First-principles data

Task: estimate the r2SCAN+rVV10 result for C8H6Br4 (P21/c, no. 14).
Answer: hole effective mass along [010] 1.2 m0, effective mass of holes in a direction inclined at 18° to [10−1] 4.7 m0 and [101] hole mass 19 m0

Q: What does r2SCAN give for Ca2Na3NbO6 (Fddd, no. 70)?
A: The hole effective mass along [001] is 2.9 m0, the hole effective mass along [100] is 3.8 m0 and the hole effective mass along [010] is 12 m0.

Q: What does r2SCAN+rVV10 give for AuClHRb3 (P21/m, no. 11)?
A: The hole effective mass along [010] is 2.5 m0, the effective mass of holes at 4° to the bc-plane normal is 39 m0 and the hole effective mass at 4 degrees from the crystallographic c direction is 43 m0.

Task: estimate the r2SCAN result for α-cuprous aluminum tetrachloride.
Answer: ab-plane hole mass 14 m0 and hole effective mass along [001] 8.0 m0

Q: What does r2SCAN+rVV10 give for As2RaSi (I-42d, no. 122)?
A: The ab-plane hole mass is 0.82 m0 and the hole effective mass along [001] is 0.22 m0.

Q: What does r2SCAN give for cesium tetrafluoroberyllate (Pnma, no. 62)?
A: The hole effective mass along [100] is 7.7 m0 and the hole effective mass along [010] is 12 m0.

Task: estimate the r2SCAN result for CsF6RuZn (Imma, no. 74).
Answer: hole effective mass along [010] 2.5 m0

Task: estimate the r2SCAN result for silver orthovanadate (Pmn21, no. 31).
Answer: hole effective mass along [001] 1.1 m0, hole effective mass along [100] 2.0 m0 and hole effective mass along [010] 5.9 m0